r2SCAN+rVV10 predicts that Na3HgBi (01-12) (space group No. 160) has a specific surface energy of 0.35 J/m².

r2SCAN meta-GGA gives the (010) surface of LaY2Ni4Zn2 (space group C2/m) (ending in LaY2Ni4Zn2 over LaY2Ni4Zn2) a specific surface energy of 1.43 J/m².

SG4 gives the (001) surface of Y2Se3 (space group Fddd) (18.1 Å film) (remark: doubtful: it includes the strain energy of another functional's geometry) a specific surface energy of 0.48 J/m².

r2SCAN meta-GGA gives Co5Pt (131) (space group No. 65) a specific surface energy of 2.13 J/m².

r2SCAN meta-GGA gives Pd3Bi4 (11-1) (space group No. 12) a specific surface energy of 0.58 J/m².

r2SCAN meta-GGA predicts that Y2B4C (411) (space group No. 55) has a specific surface energy of 1.69 J/m².

HSE06 hybrid DFT predicts that the (110) surface of TaFe (space group Pm-3m) (10.7 Å film) (remark: doubtful: it includes the strain energy of another functional's geometry) has a specific surface energy of 2.80 J/m².

r2SCAN meta-GGA gives Sr6Nb2O11 (-115) (space group No. 1) a specific surface energy of 1.04 J/m².

r2SCAN meta-GGA gives SrZr(BO3)2 (01-12) (space group No. 148) (outermost layer O, subsurface B, O, O and SrZr) a specific surface energy of 0.72 J/m².

r2SCAN+rVV10 gives GaAl3Sb4 (100) (space group No. 215) (outermost layer a half-occupied layer of GaAl, subsurface 2 Sb) a specific surface energy of 1.01 J/m².

DFT-LDA gives BaTiO3 (010) (space group No. 15) (10.8 Å slab) (remark: doubtful: it includes the strain energy of another functional's geometry) a specific surface energy of 0.77 J/m².

r2SCAN meta-GGA gives Ca2Ni4ZnP3 (112) (space group No. 115) (outermost layer NiP, subsurface Ca2Ni2ZnP) a specific surface energy of 1.05 J/m².

r2SCAN meta-GGA gives TaNiOs (210) (space group No. 62) (NSP calculation) a specific surface energy of 2.66 J/m².

DFT (PBEsol) gives O3-NaCoO2 (11-20) (7.2 Å slab) (remark: doubtful) a specific surface energy of 1.53 J/m².

r2SCAN meta-GGA predicts that ZnGeN2 (101) (space group No. 29) (remark: may be polar) has a specific surface energy of 2.28 J/m².

r2SCAN meta-GGA gives Fe6Ga2B (111) (space group No. 225) a specific surface energy of 1.80 J/m².